| Formula | Symmetry | System | Functional | Result |
|---|---|---|---|---|
| La2SnSb | Cmcm | - | r²SCAN+rVV10 | real part of the dielectric function at 633 nm 7.2; imaginary part of the relative permittivity at 633 nm 14 |
| LiV2O5 | Pnma | - | r²SCAN+U | enthalpy of formation -2.44 eV per atom |
| Mg8Pd2Sn3 | Cmmm | - | r2SCAN meta-GGA | spectral width of the hyperbolic regime 0.00 eV; average imaginary part of the interband relative permittivity (800–2500 nm) 52 |
| NaIn2AlF6 | Fm-3m | - | r²SCAN with spin–orbit coupling | magnitude of the valence-band spin splitting 0.00 meV; k-linear spin-splitting coefficient of the valence band 0.00 eV Å; SOC-induced conduction-band spin splitting 0.00 meV; coefficient α of the linear-in-k spin splitting in the conduction band 0.00 eV Å |
| Sr4BiS2 (strontium bismuth sulfide) | Cmcm | - | r²SCAN+rVV10 | average electron effective mass 0.38 mₑ |
| FeNi9Pd2 intermetallic | P4/mmm | - | EAM (force field) | c44 99.01 GPa; isotropic Poisson ratio (VRH) 0.320; polycrystalline longitudinal sound velocity 5.093 km s⁻¹; aggregate shear-wave velocity VS 2.620 km s⁻¹; Debye temperature ΘD from the average sound velocity 384.8 K |
| C17H12O5 | P2_1 | - | r²SCAN with spin–orbit coupling | band gap Eg including spin-orbit coupling (r2SCAN) 2.42 eV |
| Ba2PdCu3Ge4 (barium palladium copper germanide) | P-4m2 | - | r2SCAN meta-GGA | Ge 4s PDOS per atom integrated over occupied states 1.6; centroid of the occupied Ge 4s PDOS (EF = 0) -8.27 eV; Ge 4p PDOS per atom integrated over occupied states 3.3; centroid of the occupied Ge 4p PDOS (EF = 0) -2.59 eV |
| Ba2MnO3 | C2/c | (001) surface, ending in O over Ba | r²SCAN+U | Δz of surface O (positive away from the slab center) -0.20 angstrom |
| Li2FeP2O7 | C2/c | - | r²SCAN+U | net magnetization 0.00 μB per atom |
| TiPdPtCu | F-43m | - | r2SCAN meta-GGA | dNN(Pd–Cu) 2.65 angstrom; dNN(Ti–Pd) 2.65 angstrom; dNN(Ti–Pt) 2.65 angstrom |
| Pb2CdNpO6 | P21/c | - | r2SCAN meta-GGA | hull distance 3 meV/atom; cohesion energy 4.81 eV per atom; calculated density 9.38 g/cm³; formation energy per atom including spin-orbit coupling -1.965 eV per atom |